Computed values

Formula; Symmetry; Case; Theory; Result
Ba2FeS3; Pnma; at 300 K; r²SCAN+rVV10; "heat-carrier mean free path (median) 34 nm; thermal-conductivity-weighted median phonon group velocity 2.2 km s⁻¹; median relaxation time of heat-carrying phonons 14 ps"
CsRbV₂N₄; F4̄3m, #216; -3.6% (001) biaxial strain; HSE06; computed E_gap 1.2 eV
ScPtAg; Cmcm; -; r2SCAN; "λ at the reflectance dip 400 nm; minimum reflectance of the dip 34 %"
BaZr2O5; C2/m; holes; HSE06 + spin-orbit coupling; "Seebeck coefficient α for a doping density of 1e+18/cm³ at 600 K 710 μV/K; Seebeck coefficient α for a doping density of 1e+19/cm³ at 600 K 511 μV/K; Seebeck coefficient α for a doping density of 1e+20/cm³ at 600 K 313 μV/K; Seebeck coefficient α for a doping density of 1e+21/cm³ at 600 K 118 μV/K"
Zn₄As₂Br₃; Pa3̄, #205; temperature: 300; r2SCAN; κL along c at 300 K (r2SCAN-BTE) 0.95 W/(m K)
Na₂Pd₃O₇; P1̄, #2; -; r²SCAN + spin-orbit coupling; "spin splitting of the valence band 0.00 meV; linear-in-k valence-band spin-splitting parameter 0.00 eV Å; conduction-band spin splitting 0.00 meV; conduction-band spin-splitting coefficient α 0.00 eV Å"
Ca₂YZn₉; R3̄m, #166; -; r2SCAN; "plasma frequency 4.74 eV; RMS Fermi velocity 6.17 ×10⁵ m/s; ρ0λ product 14.5 ×10⁻¹⁶ Ω m²; smallest intraband plasma frequency 4.50 eV; ωp,max 4.86 eV; electrical resistivity times electron mean free path (ρ·λ) for transport along the best axis 14.3 ×10⁻¹⁶ Ω m²"
Ag₆Zn₆Bi; Immm, #71; -; r2SCAN; "plasma frequency 4.40 eV; RMS Fermi velocity 6.98 ×10⁵ m/s; ρ0λ product 18.8 ×10⁻¹⁶ Ω m²; smallest intraband plasma frequency 3.85 eV; ωp,max 4.67 eV; electrical resistivity times electron mean free path (ρ·λ) for transport along the best axis 16.9 ×10⁻¹⁶ Ω m²"